Task: estimate the hybrid DFT (HSE06) result for orthorhombic CaO9P2V2 (space group Pnma).
Answer: max abs(m) in V atomic spheres 1.59 Bohr magnetons

Task: estimate the r2SCAN with spin–orbit coupling result for electrons in Ba4HfO6 (space group R-3c).
Answer: S (600 K, doping 1e+18 cm⁻³) -725 μV K⁻¹, S (600 K, doping 1e+19 cm⁻³) -527 μV K⁻¹, S (600 K, doping 1e+20 cm⁻³) -330 μV K⁻¹ and S (600 K, doping 1e+21 cm⁻³) -139 μV K⁻¹

Task: estimate the r2SCAN+rVV10 result for UTeSe (space group Pnma).
Answer: distance to the convex hull 0.0 meV/atom, energy of cohesion 5.04 eV/atom, theoretical density 9.36 g/cc and formation energy with SOC -1.298 eV/atom

Q: What does DFT (r2SCAN) give for FePdAs (space group P21/m)?
A: The Bader volume averaged over Fe sites is 10.6 Å3, the Bader volume averaged over Pd sites is 16.6 Å3 and the Bader volume averaged over As sites is 16.7 Å3.